First-principles data

MgLaPt2P2 (P-3m1)
functional: vdW-DF-C09
density of states within about 0.2 eV of the Fermi level: 0.330 states/eV per atom

Zr5Ru4Cu (P4/mmm)
functional: WC
density of states within about 0.2 eV of the Fermi level: 0.490 states/eV per atom

SrScZn2Ga2 (P-3m1)
functional: r2SCAN+rVV10
density of states within about 0.2 eV of the Fermi level: 0.374 states/eV per atom

Nb2MoGe2 (P4/mbm)
functional: HSEsol
density of states within about 0.2 eV of the Fermi level: 0.451 states/eV per atom
shear modulus (Hill average): 118.5 GPa
Young's modulus (Hill average): 301.3 GPa
elastic constant C11: 371.7 GPa
elastic constant C12: 162.2 GPa
elastic constant C13: 152.9 GPa

Ba2FeO3 (Immm)
functional: PBEsol
remark: doubtful
density of states within about 0.2 eV of the Fermi level: 0.320 states/eV per atom

CaWO3 (R-3c)
functional: PBEsol
density of states within about 0.2 eV of the Fermi level: 0.440 states/eV per atom

PrCoSi (P4/nmm)
functional: HISS
remark: doubtful: the cells may be in different spin or electronic states, so their differences needn't come from the stated change
density of states within about 0.2 eV of the Fermi level: 0.449 states/eV per atom
spin polarisation near the Fermi level: 67.85 %

CoPt3Al4 (R3), at 6 GPa
functional: LDA
density of states within about 0.2 eV of the Fermi level: 0.589 states/eV per atom

AlBPSb (Pm), -3% biaxial strain in the (001) plane
functional: N12
density of states within about 0.2 eV of the Fermi level: 0.201 states/eV per atom
energy relative to the unstrained cell: 11.19 meV/atom
mean in-plane stress, positive in tension: -2.929 GPa

Cu3In (I4/mmm), (100) surface, 7.6 Å film
functional: LDA
remark: doubtful
density of states within about 0.2 eV of the Fermi level: 0.331 states/eV per atom

HfV2SiC4 (P3m1), at 8 GPa
functional: TM
density of states within about 0.2 eV of the Fermi level: 0.614 states/eV per atom

LaNiAl4Ge2 (10-10) (R-3m), 3.6 Å film
functional: r2SCAN
density of states within about 0.2 eV of the Fermi level: 0.621 states/eV per atom

anti-NiAs-type NbN, +1.5% uniaxial strain along [11-20]
functional: optPBE-vdW
density of states within about 0.2 eV of the Fermi level: 0.212 states/eV per atom
mean Fermi velocity: 4.345 10⁵ m/s
energy relative to the unstrained cell: 3.388 meV/atom
uniaxial stress, positive in tension: 6.904 GPa

Ag2In, (101)-oriented slab, about 8 Å thick ({610} on the underlying cubic axes), with Bi for the outermost In
functional: PBEsol
density of states within about 0.2 eV of the Fermi level: 0.368 states/eV per atom

1T-NbSe2, -2.4% uniaxial strain along [11-20]
functional: mBEEF
density of states within about 0.2 eV of the Fermi level: 0.552 states/eV per atom
mean Fermi velocity: 4.844 10⁵ m/s

CsVP2 (Fd-3m)
functional: r2SCAN+D3(BJ)-ATM+SOC
density of states within about 0.2 eV of the Fermi level: 0.424 states/eV per atom

Mn4GaTl (Cmmm)
functional: r2SCAN
density of states within about 0.2 eV of the Fermi level: 0.993 states/eV per atom

MgZr3N (Pmmm)
functional: LDA
density of states within about 0.2 eV of the Fermi level: 0.596 states/eV per atom

SrMgLiSi2 (P42/mmc)
functional: TM
density of states within about 0.2 eV of the Fermi level: 0.243 states/eV per atom

Hf4Zr2InBi2 (Amm2)
functional: HSE06
density of states within about 0.2 eV of the Fermi level: 0.288 states/eV per atom

Mg5La (P4/mmm)
functional: HSEsol
density of states within about 0.2 eV of the Fermi level: 0.375 states/eV per atom

CoNi3Sn2 (P-3m1), -3.6% biaxial strain in the (0001) plane
functional: HISS
density of states within about 0.2 eV of the Fermi level: 0.429 states/eV per atom

Co2Pd2Fe (I4mm)
functional: r2SCAN
remark: doubtful: it relaxed to a cell whose proportions differ from the given one's by over 8%
density of states within about 0.2 eV of the Fermi level: 0.746 states/eV per atom
spin polarisation near the Fermi level: -66.31 %
shear modulus (Hill average): 53.01 GPa
Young's modulus (Hill average): 145.2 GPa
elastic constant C11: 257.2 GPa
elastic constant C12: 109.8 GPa

RhCuTe4 (P2/m), at 4 GPa
functional: PBEsol
density of states within about 0.2 eV of the Fermi level: 0.453 states/eV per atom